Calculated properties

- tetragonal Al₄MnZnSe₈ (No. 81): r2SCAN+rVV10 elastic constant (C11) 63.5 GPa, elastic constant (C12) 30.4 GPa, elastic constant (C13) 36.7 GPa, elastic constant (C33) 67.1 GPa, elastic constant (C44) 36.2 GPa, elastic constant (C66) 32.4 GPa
- Ag4CoF7 (P-1): r2SCAN+U elastic constant (C44) 6.4 GPa, elastic constant (C55) 9.6 GPa, elastic constant (C66) 11.5 GPa, elastic constant (C14) -1.2 GPa, elastic constant (C15) 11.2 GPa, elastic constant (C16) -0.7 GPa